First-principles data

compound, space group, functional, result
intermetallic Pd12Cu6Ga, R-3, DFT-r2SCAN, average atomic basin volume of palladium from Bader analysis 15.3 Å^3; average atomic basin volume of copper from Bader analysis 11.4 Å^3; average atomic basin volume of gallium from Bader analysis 11.5 Å^3
CaBiO3 (calcium bismuth oxide), R-3, DFT-r2SCAN, average atomic basin volume of calcium from Bader analysis 12.4 Å^3; average atomic basin volume of bismuth from Bader analysis 16.4 Å^3; average atomic basin volume of oxygen from Bader analysis 15.5 Å^3
Cl2EuF12Ra6, P-6, DFT-r2SCAN, average atomic basin volume of radium from Bader analysis 27.2 Å^3; average atomic basin volume of europium from Bader analysis 19.3 Å^3; average atomic basin volume of chlorine from Bader analysis 32.5 Å^3; average atomic basin volume of fluorine from Bader analysis 15.4 Å^3
intermetallic ScHfZn2, P4/mmm, DFT-r2SCAN, average atomic basin volume of scandium from Bader analysis 11.9 Å^3; average atomic basin volume of hafnium from Bader analysis 17.5 Å^3; average atomic basin volume of zinc from Bader analysis 21.3 Å^3
LiTlPb2I6, R3, r2SCAN+rVV10, average atomic basin volume of lithium from Bader analysis 4.3 Å^3; average atomic basin volume of thallium from Bader analysis 32.6 Å^3; average atomic basin volume of lead from Bader analysis 27.1 Å^3; average atomic basin volume of iodine from Bader analysis 51.6 Å^3
La5Re2O12 (lanthanum rhenium oxide), C2/m, DFT-r2SCAN, average atomic basin volume of lanthanum from Bader analysis 18.9 Å^3; average atomic basin volume of rhenium from Bader analysis 10.6 Å^3; average atomic basin volume of oxygen from Bader analysis 14.4 Å^3
U3Ni2P4 (uranium nickel phosphide), C2/m, DFT-r2SCAN, average atomic basin volume of uranium from Bader analysis 19.8 Å^3; average atomic basin volume of nickel from Bader analysis 11.9 Å^3; average atomic basin volume of phosphorus from Bader analysis 19.4 Å^3
TiRu3P2 (titanium ruthenium phosphide), Pmc21, DFT-r2SCAN, average atomic basin volume of titanium from Bader analysis 9.5 Å^3; average atomic basin volume of ruthenium from Bader analysis 14.8 Å^3; average atomic basin volume of phosphorus from Bader analysis 13.3 Å^3
Y2Rh3IrSi4, P-4m2, DFT-r2SCAN, average atomic basin volume of yttrium from Bader analysis 14.6 Å^3; average atomic basin volume of rhodium from Bader analysis 18.8 Å^3; average atomic basin volume of iridium from Bader analysis 22.3 Å^3; average atomic basin volume of silicon from Bader analysis 13.7 Å^3
intermetallic Nb4VMo5, P4/mmm, DFT-r2SCAN, average atomic basin volume of niobium from Bader analysis 14.9 Å^3; average atomic basin volume of vanadium from Bader analysis 11.4 Å^3; average atomic basin volume of molybdenum from Bader analysis 18.2 Å^3
KF, Fm-3m, DFT-r2SCAN, average atomic basin volume of potassium from Bader analysis 19.5 Å^3; average atomic basin volume of fluorine from Bader analysis 18.1 Å^3
intermetallic La2MgPt2, P4/mbm, DFT-r2SCAN, average atomic basin volume of lanthanum from Bader analysis 22.3 Å^3; average atomic basin volume of magnesium from Bader analysis 14.7 Å^3; average atomic basin volume of platinum from Bader analysis 32.4 Å^3
K2Ag2HgCl6, C2/m, r2SCAN+rVV10, average atomic basin volume of potassium from Bader analysis 20.3 Å^3; average atomic basin volume of silver from Bader analysis 20.7 Å^3; average atomic basin volume of mercury from Bader analysis 21.0 Å^3; average atomic basin volume of chlorine from Bader analysis 29.9 Å^3
Zn2Ti3O8 (zinc titanium oxide), P63mc, DFT-r2SCAN, average atomic basin volume of zinc from Bader analysis 9.6 Å^3; average atomic basin volume of titanium from Bader analysis 6.9 Å^3; average atomic basin volume of oxygen from Bader analysis 12.7 Å^3
CaV2F12 (calcium vanadium fluoride), P-1, r2SCAN+rVV10, average atomic basin volume of calcium from Bader analysis 11.9 Å^3; average atomic basin volume of vanadium from Bader analysis 5.7 Å^3; average atomic basin volume of fluorine from Bader analysis 14.6 Å^3
V3CrIn2C2 (vanadium chromium indium carbide), P3m1, DFT-r2SCAN, average atomic basin volume of vanadium from Bader analysis 10.1 Å^3; average atomic basin volume of chromium from Bader analysis 10.3 Å^3; average atomic basin volume of indium from Bader analysis 22.1 Å^3; average atomic basin volume of carbon from Bader analysis 11.2 Å^3
RbI2Br4, Fddd, r2SCAN+rVV10, average atomic basin volume of rubidium from Bader analysis 29.2 Å^3; average atomic basin volume of iodine from Bader analysis 40.9 Å^3; average atomic basin volume of bromine from Bader analysis 39.1 Å^3
Ba2Ag3GaGe4, P-4m2, DFT-r2SCAN, average atomic basin volume of barium from Bader analysis 26.0 Å^3; average atomic basin volume of silver from Bader analysis 22.0 Å^3; average atomic basin volume of gallium from Bader analysis 19.6 Å^3; average atomic basin volume of germanium from Bader analysis 23.1 Å^3
Cd2CuO8P2, P-1, r2SCAN+U, average atomic basin volume of copper from Bader analysis 11.4 Å^3; average atomic basin volume of cadmium from Bader analysis 15.3 Å^3; average atomic basin volume of phosphorus from Bader analysis 2.8 Å^3; average atomic basin volume of oxygen from Bader analysis 14.5 Å^3
Zn2Ti2SnO7 (zinc titanium tin oxide), Cmc21, DFT-r2SCAN, average atomic basin volume of zinc from Bader analysis 10.5 Å^3; average atomic basin volume of titanium from Bader analysis 8.4 Å^3; average atomic basin volume of tin from Bader analysis 20.6 Å^3; average atomic basin volume of oxygen from Bader analysis 15.1 Å^3
intermetallic Sc11Pt4Au9, Cmmm, DFT-r2SCAN, average atomic basin volume of scandium from Bader analysis 10.7 Å^3; average atomic basin volume of platinum from Bader analysis 24.1 Å^3; average atomic basin volume of gold from Bader analysis 26.5 Å^3
intermetallic Ni5Pt2Cu2, C2/m, DFT-r2SCAN, average atomic basin volume of nickel from Bader analysis 10.6 Å^3; average atomic basin volume of platinum from Bader analysis 16.8 Å^3; average atomic basin volume of copper from Bader analysis 10.4 Å^3
Na3Cu3As2 (sodium copper arsenide), R-3m, DFT-r2SCAN, average atomic basin volume of sodium from Bader analysis 9.9 Å^3; average atomic basin volume of copper from Bader analysis 18.3 Å^3; average atomic basin volume of arsenic from Bader analysis 35.0 Å^3
Li2Cu2NpSe4 (lithium copper neptunium selenide), C2/m, DFT-r2SCAN, average atomic basin volume of lithium from Bader analysis 4.4 Å^3; average atomic basin volume of copper from Bader analysis 14.0 Å^3; average atomic basin volume of neptunium from Bader analysis 19.7 Å^3; average atomic basin volume of selenium from Bader analysis 33.0 Å^3
CaCo2NSb, Cmcm, DFT-r2SCAN, average atomic basin volume of calcium from Bader analysis 12.7 Å^3; average atomic basin volume of cobalt from Bader analysis 13.6 Å^3; average atomic basin volume of antimony from Bader analysis 24.2 Å^3; average atomic basin volume of nitrogen from Bader analysis 13.8 Å^3
PaMnFeP2, I-4m2, DFT-r2SCAN, average atomic basin volume of protactinium from Bader analysis 18.8 Å^3; average atomic basin volume of manganese from Bader analysis 10.4 Å^3; average atomic basin volume of iron from Bader analysis 10.7 Å^3; average atomic basin volume of phosphorus from Bader analysis 15.0 Å^3
cubic double perovskite Ba2CaO6Re, -, DFT-r2SCAN, average atomic basin volume of barium from Bader analysis 22.9 Å^3; average atomic basin volume of calcium from Bader analysis 10.7 Å^3; average atomic basin volume of rhenium from Bader analysis 9.1 Å^3; average atomic basin volume of oxygen from Bader analysis 13.5 Å^3
intermetallic SrMg2PtAu, I4mm, DFT-r2SCAN, average atomic basin volume of strontium from Bader analysis 19.5 Å^3; average atomic basin volume of magnesium from Bader analysis 7.1 Å^3; average atomic basin volume of platinum from Bader analysis 40.1 Å^3; average atomic basin volume of gold from Bader analysis 39.1 Å^3
CeRu2B2 (cerium ruthenium boride), Fddd, DFT-r2SCAN, average atomic basin volume of cerium from Bader analysis 19.6 Å^3; average atomic basin volume of ruthenium from Bader analysis 17.2 Å^3; average atomic basin volume of boron from Bader analysis 9.7 Å^3
CuSbTe2, Pnma, r2SCAN+rVV10, average atomic basin volume of copper from Bader analysis 16.2 Å^3; average atomic basin volume of antimony from Bader analysis 28.1 Å^3; average atomic basin volume of tellurium from Bader analysis 35.0 Å^3
Ag2CsSbSe4, I222, r2SCAN+rVV10, average atomic basin volume of cesium from Bader analysis 35.9 Å^3; average atomic basin volume of silver from Bader analysis 24.8 Å^3; average atomic basin volume of antimony from Bader analysis 21.8 Å^3; average atomic basin volume of selenium from Bader analysis 34.7 Å^3
C14H8MnN8, C2/c, r2SCAN+rVV10, average atomic basin volume of manganese from Bader analysis 10.1 Å^3; average atomic basin volume of carbon from Bader analysis 9.8 Å^3; average atomic basin volume of nitrogen from Bader analysis 18.3 Å^3; average atomic basin volume of hydrogen from Bader analysis 6.5 Å^3